Calculated properties

D019 GaMn3 (space group No. 194) by PBEsol+DMFT -> largest lasting moment of a d shell in the paramagnet 3.271 μB, largest instantaneous moment of a d shell 3.498 μB
MnCo4Tl2In (space group Pmmm) by PBEsol+DMFT -> largest lasting moment of a d shell in the paramagnet 3.593 μB, largest instantaneous moment of a d shell 3.739 μB
As2CuMg2O8 (space group No. 2), (001) slab, 12.4 Å thin film by PBEsol+DMFT -> largest lasting moment of a d shell in the paramagnet 0.863 μB, largest instantaneous moment of a d shell 0.940 μB
Hf2TiN (hafnium titanium nitride) (space group No. 65) by PBEsol+DMFT -> largest lasting moment of a d shell in the paramagnet 0.182 μB, largest instantaneous moment of a d shell 1.588 μB, mass enhancement of the quasiparticles 1.146